DFT results

Pd$_6$SbTe$_2$ (I4mm, No. 107) | HSE06 hybrid DFT | volume of the conventional unit cell (Z = 2) 342.7 Å³ | volume per atom 19.04 Å³
Ti$_2$MnS$_6$ (P$\bar{3}$m1, No. 164) | r²SCAN+rVV10 | unit cell volume (9 atoms) 170.3 Å³
AuPb2 (P63mc) | r²SCAN+rVV10 | volume of the unit cell 161.0 Å³ | number of atoms in the cell 6
AlGa$_2$PAs$_2$ (Imm2, No. 44) | GFN1-xTB (tight binding) | conventional cell volume 272.8 Å³ | number of atoms in the cell 12
Zr$_2$CTe$_2$ (P$\bar{3}$m1, No. 164) | r2SCAN meta-GGA | unit-cell volume (Z = 1) 114.0 Å³
Al$_2$Ru$_3$B$_2$ (Cmmm, No. 65) | PET-MAD-S 1.6 (machine-learned potential) | unit cell volume (14 atoms) 155.8 Å³
InAlNAs (P3m1, No. 156) | DFT (PBE) | volume of the conventional unit cell 77.58 Å³ | number of atoms in the cell 4
Sr3VN3 (Cmcm) | r2SCAN meta-GGA | unit cell volume (Z = 4) 523.0 Å³
HgSiBi$_2$ (P3m1, No. 156) | DFT (PBEsol) | cell volume (4 atoms) 135.4 Å³ | volume per atom 33.85 Å³
CoIrRuW (Pmmm, No. 47) | MACE-MPA-0 (machine-learned potential) | unit cell volume 54.56 Å³ | number of atoms in the cell 4
Mg$_2$BaAs$_2$O$_8$ (R$\bar{3}$, No. 148) | DFT (PBEsol) | volume of the conventional unit cell (hexagonal axes) 503.3 Å³ | number of atoms in the cell 39 | volume per atom 12.91 Å³
RbGe$_3$As$_3$ (Pnma, No. 62) | r²SCAN+rVV10 | unit cell volume 730.8 Å³ | number of atoms in the cell 28